Calculated properties

[SevenNet-l3i5 (machine-learned potential)] trigonal In2GaAlO4 (No. 164): cell volume = 102.2 Å³, number of atoms in the cell = 8
[DFT (r2SCAN)] monoclinic NdCoC2 (No. 9): volume of the conventional unit cell (Z = 4) = 206.6 Å³
[PET-OMat-S (machine-learned potential)] hexagonal ScNiAl (No. 194): unit cell volume = 96.23 Å³, number of atoms in the cell = 6, volume per atom = 16.04 Å³
[DFT-PBEsol] tetragonal LiLaTa2O7 (No. 119): unit-cell volume (Z = 2) = 294.8 Å³
[DFT (r2SCAN)] Sr5Al2Si7 (C2/m): unit cell volume = 1399 Å³, number of atoms in the cell = 56, volume per atom = 24.99 Å³
[DFT (r2SCAN)] rhombohedral Li2Mg2S3 (No. 166): unit cell volume (hexagonal axes) = 345.7 Å³, number of formula units Z = 3
[r2SCAN+U] cubic LaScF6 (No. 225): unit cell volume (32 atoms) = 660.8 Å³
[DFT (r2SCAN)] tetragonal La2Pt2In (No. 127): unit-cell volume = 247.9 Å³, number of atoms in the cell = 10
[AM05] monoclinic FeTe2O5Br (No. 14): conventional cell volume = 1220 Å³, number of atoms in the cell = 72, volume per atom = 16.95 Å³
[DFT (r2SCAN)] orthorhombic titanium monosilicide (No. 63): cell volume V (8 atoms) = 118.2 Å³
[PET-OMat-S (machine-learned potential)] orthorhombic Cu3TaS2Te2 (No. 35): volume of the unit cell = 382.3 Å³, number of atoms in the cell = 16
[DFT (r2SCAN)] rhombohedral cesium iodate (No. 160): unit cell volume (hexagonal axes, Z = 3) = 307.1 Å³, volume per atom = 20.47 Å³